## Pca2$_{1}$ CoAsS(100) on I4$_{1}$/a SrWO$_{4}$(001), lattice match 2
r2SCAN+rVV10 results
separation work: 0.975 J m⁻²
minimum distance across the interface d$_{min}$: 2.12 Å
interfacial dipole shift: 0.891 eV

## Br3 P1 Pd1 (space group C2/m)
r2SCAN+rVV10 results
formation energy from the elements: -0.43 eV per atom